Q: What does PBE give for MoSiC2 (P-4m2)?
A: The cell volume V (Z = 1) is 47.49 Å³.

Q: What does PBEsol give for Al2B4N3P3 (C222, No. 21)?
A: The volume of the unit cell (Z = 2) is 243.0 Å³.

Q: What does HSE06 give for AlCu2 (Cmc21, No. 36)?
A: The conventional cell volume is 158.3 Å³ and the number of atoms in the cell is 12.

Task: estimate the PBE result for Sn2CdSeTe2 (P21/m).
Answer: unit-cell volume (Z = 2) 355.4 Å³ and volume per atom 29.61 Å³

Q: What does r2SCAN give for Pt2O3F2 (C2/m, No. 12)?
A: The unit cell volume (Z = 4) is 324.0 Å³.

Q: What does r2SCAN+rVV10 give for rubidium trichlorostannate (Pna21, No. 33)?
A: The unit cell volume (20 atoms) is 651.6 Å³.

Task: estimate the r2SCAN result for IrZn2Na3O6 (C2/m, No. 12).
Answer: conventional cell volume 260.2 Å³ and number of atoms in the cell 24

Q: What does r2SCAN give for scandium monosulphide (P63/mmc, No. 194)?
A: The unit cell volume is 72.44 Å³, the number of formula units Z is 2 and the volume per atom is 18.11 Å³.

Q: What does r2SCAN+rVV10 give for In4SbAsP2 (I-4, No. 82)?
A: The unit cell volume is 451.2 Å³ and the number of formula units Z is 2.

Q: What does PET-OMat-S (machine-learned potential) give for VRh2Ag (Ama2)?
A: The unit cell volume (16 atoms) is 233.7 Å³.

Q: What does MACE-MPA-0 (machine-learned potential) give for NbRu2Zr3N6 (P3m1, No. 156)?
A: The cell volume V (Z = 1) is 136.1 Å³.

Task: estimate the PBEsol result for Fe3In (P63/mmc).
Answer: unit cell volume (Z = 2) 106.1 Å³ and volume per atom 13.27 Å³